DFT results

Within r2SCAN+rVV10, monoclinic Na₂Tl₃AgBr₆ (No. 12) is found to have a convex hull distance ΔE_hull of 37 meV per atom, a cohesive energy of the solid of 2.90 eV per atom, a mass per unit volume of 5.78 g/cm^3 and a SOC-corrected formation energy of -1.076 eV per atom.

Within r²SCAN, monoclinic BaVF₇ (No. 11) is found to have a convex hull distance ΔE_hull of 46 meV per atom, a cohesive energy of the solid of 4.78 eV per atom and a mass per unit volume of 4.36 g/cm^3.

Within r2SCAN+U, orthorhombic SrFeO₃ (strontium ferrate(IV)) (No. 20) is found to have a convex hull distance ΔE_hull of 47 meV per atom and a mass per unit volume of 5.26 g/cm^3. In experiments on SrFeO3 (perovskite, Pm-3m), the density is 5.488 g/cm³ (from unit-cell volume).

Within r2SCAN+rVV10, tetragonal K₂MgSiSe₄ (No. 121) is found to have a convex hull distance ΔE_hull of 0.0 meV per atom, a cohesive energy of the solid of 3.63 eV per atom and a mass per unit volume of 3.57 g/cm^3.

cubic Cd₃BeSe₄ (No. 215) was studied in r2SCAN+rVV10, where its convex hull distance ΔE_hull equals 37 meV per atom, its cohesive energy of the solid equals 3.08 eV per atom and its mass per unit volume equals 5.48 g/cm^3.

Within r²SCAN, trigonal LiAgTiF₆ (No. 163) is found to have a convex hull distance ΔE_hull of 9 meV per atom, a cohesive energy of the solid of 4.65 eV per atom and a mass per unit volume of 3.88 g/cm^3.

orthorhombic CsSr₂GaO₄ (No. 63) was studied in r²SCAN, where its convex hull distance ΔE_hull equals 43 meV per atom, its cohesive energy of the solid equals 4.75 eV per atom and its mass per unit volume equals 5.13 g/cm^3.

monoclinic LiTlFe₂Cl₈ (No. 12) was studied in r2SCAN+U+rVV10, where its convex hull distance ΔE_hull equals 29 meV per atom, its mass per unit volume equals 3.16 g/cm^3 and its SOC-corrected formation energy equals -1.209 eV per atom.

Na2LiHgF6 (P1) was studied in r²SCAN, where its convex hull distance ΔE_hull equals 64 meV per atom, its cohesive energy of the solid equals 3.25 eV per atom, its mass per unit volume equals 4.68 g/cm^3 and its SOC-corrected formation energy equals -2.309 eV per atom.

monoclinic BaSe₂ (barium diselenide) (No. 15) was studied in r2SCAN+rVV10, where its convex hull distance ΔE_hull equals 11 meV per atom, its cohesive energy of the solid equals 4.18 eV per atom and its mass per unit volume equals 4.96 g/cm^3. As measured, BaSe2 (C2/c) has a density of 4.94 g/cm³ (ThC2 type, X-ray diffraction).

Within r²SCAN, tetragonal Cs₃Au₂Br (No. 123) is found to have a convex hull distance ΔE_hull of 8 meV per atom, a cohesive energy of the solid of 2.62 eV per atom, a mass per unit volume of 6.09 g/cm^3 and a SOC-corrected formation energy of -0.870 eV per atom.

Within r²SCAN, Ca2Pb (Pnma) is found to have a convex hull distance ΔE_hull of 0.0 meV per atom, a cohesive energy of the solid of 3.05 eV per atom, a mass per unit volume of 4.88 g/cm^3 and a SOC-corrected formation energy of -0.733 eV per atom. In experiments on it, the formation enthalpy is -215.48 kJ/mol (298 K).

Within r2SCAN+rVV10, orthorhombic CsCu₂I₃ (No. 63) is found to have a convex hull distance ΔE_hull of 6 meV per atom, a cohesive energy of the solid of 2.96 eV per atom, a mass per unit volume of 5.23 g/cm^3 and a SOC-corrected formation energy of -0.712 eV per atom. As measured, it has a density of 5.01 g/cm³ (single crystal).

Within r2SCAN+rVV10, orthorhombic SrIn₂Se₄ (No. 70) is found to have a convex hull distance ΔE_hull of 0.0 meV per atom, a cohesive energy of the solid of 3.78 eV per atom and a mass per unit volume of 5.16 g/cm^3.

Within r2SCAN+rVV10, C26H34N2O4S4 (P-1) is found to have a convex hull distance ΔE_hull of 168 meV per atom, a cohesive energy of the solid of 4.63 eV per atom and a mass per unit volume of 1.48 g/cm^3.

tetragonal SrEu₂PdO₅ (No. 127) was studied in r²SCAN, where its convex hull distance ΔE_hull equals 50 meV per atom, its cohesive energy of the solid equals 5.25 eV per atom and its mass per unit volume equals 7.59 g/cm^3.